Calculated properties

Compound & Space group & Functional & Result \\
\hline
Mg2CuInS4 & I-42m & r²SCAN & cell volume (Z = 2) 350.1 Å³ \\
SnGe3Si2N8 & Pm & CHGNet 0.3.0 (machine-learned potential) & cell volume 179.1 Å³; number of formula units Z 1 \\
ZrTa2O7 & Ima2 & r2SCAN+rVV10 & cell volume 488.4 Å³; number of formula units Z 4 \\
Sc$_2$PdAu & Fm-3m & r²SCAN & cell volume (16 atoms) 298.2 Å³; volume per atom 18.64 Å³ \\
NaAgAl$_2$Te$_4$ & I-4 & r2SCAN+rVV10 & cell volume 509.6 Å³; number of atoms in the cell 16 \\
ZrTi$_3$Be$_3$Si$_3$ & Amm2 & r²SCAN & cell volume (20 atoms) 274.0 Å³; volume per atom 13.70 Å³ \\
TaPt & P4/mmm & SevenNet-l3i5 (machine-learned potential) & cell volume (Z = 1) 33.21 Å³ \\
ReB$_2$ & R-3m & r²SCAN & cell volume (hexagonal axes) 159.8 Å³; number of atoms in the cell 18 \\
SrScB$_3$O$_7$ & Cmme & r²SCAN & cell volume 460.3 Å³; number of formula units Z 4; volume per atom 9.590 Å³ \\
Ge$_4$SeS$_3$ & Pm & r2SCAN+rVV10 & cell volume 173.9 Å³; number of atoms in the cell 8; volume per atom 21.73 Å³ \\
hexagonal Be$_3$N$_2$ & - & rev-vdW-DF2 & cell volume (Z = 2) 68.40 Å³ \\
BaCdOSe & P6$_3$mc & PET-OMAD-S+D3(BJ) (machine-learned potential) & cell volume (Z = 2) 191.2 Å³ \\